DFT results

| compound | symmetry | method | result |
|---|---|---|---|
| Mn2CsP2 | I4/mmm, tetragonal | MACE-MPA-0 (machine-learned potential) | volume of the conventional unit cell 214.8 Å³; number of formula units Z 2 |
| In2GaP2As | P-3m1 | PET-OMat-S (machine-learned potential) | conventional cell volume 123.8 Å³; number of formula units Z 1; volume per atom 20.64 Å³ |
| AlW2NbN4 | P3m1, trigonal | PET-OMat-S (machine-learned potential) | cell volume (8 atoms) 95.37 Å³ |
| SnPb4Se3Te2 | Cm, monoclinic | DFT-PBE | cell volume V 633.7 Å³; number of formula units Z 2 |
| zinc-blende InP | F-43m | DFT-PBE | unit cell volume (8 atoms) 210.8 Å³ |
| LuTaO4 | I41/amd | DFT-r2SCAN | unit cell volume 340.1 Å³; number of formula units Z 4; volume per atom 14.17 Å³ |
| FeB2 (iron diboride) | Pmmn, orthorhombic | DFT-r2SCAN | volume of the unit cell (6 atoms) 45.48 Å³ |
| ordered Mn2In0.5Al2.5 | P4/nmm, tetragonal | DFT-r2SCAN | volume of the conventional unit cell (20 atoms) 315.2 Å³ |
| Ti2Si2AsTe | P4mm, tetragonal | DFT-r2SCAN | volume of the unit cell (Z = 1) 102.5 Å³ |
| AgBaF6 | R-3m, rhombohedral | BLYP | unit cell volume (hexagonal axes) 386.4 Å³; number of formula units Z 3; volume per atom 16.10 Å³ |
| HfTl2O3 | Pnma, orthorhombic | DFT-r2SCAN | unit-cell volume 426.0 Å³; number of formula units Z 4; volume per atom 17.75 Å³ |
| CuRhIr2 | P4mm, tetragonal | DFT-r2SCAN | cell volume V 53.92 Å³; number of atoms in the cell 4 |
| CdRb2F4 | I4/mmm, tetragonal | r2SCAN+rVV10 | unit-cell volume (14 atoms) 265.0 Å³ |
| Lu6N3S2O | C2/m, monoclinic | SevenNet-l3i5 (machine-learned potential) | unit cell volume 363.9 Å³; number of atoms in the cell 24 |
| InMg2AgSe4 | I-42m, tetragonal | r2SCAN+rVV10 | unit-cell volume (Z = 2) 428.6 Å³ |
| NaHfON | P3m1 | DFT-r2SCAN | volume of the conventional unit cell 101.4 Å³; number of formula units Z 2 |
| Zn2STe | P63mc, hexagonal | PBEsol+D3(BJ) | volume of the unit cell 185.1 Å³; number of formula units Z 2 |
| Pt2IrRh | F222, orthorhombic | MACE-MPA-0 (machine-learned potential) | unit-cell volume (Z = 4) 237.3 Å³ |
| Sn4Au2Ag | R-3m, rhombohedral | DFT-r2SCAN | unit cell volume (hexagonal axes, Z = 3) 504.3 Å³; volume per atom 24.01 Å³ |
| GaAlLa2Se6 | P4/mmm, tetragonal | MACE-MPA-0 (machine-learned potential) | cell volume V 241.6 Å³; number of formula units Z 1 |
| ScHF | R-3m | vdW-DF-cx | cell volume V (hexagonal axes) 202.9 Å³; number of atoms in the cell 18 |
| ThSi2-type BaGe2 | I41/amd | DFT-PBE | cell volume 344.5 Å³; number of formula units Z 4; volume per atom 28.71 Å³ |
| W5Ti4 | P-3m1, trigonal | PET-OMAD-S (machine-learned potential) | cell volume (9 atoms) 140.4 Å³ |
| COS | R3m | r2SCAN+rVV10 | unit-cell volume (hexagonal axes) 182.4 Å³; number of formula units Z 3 |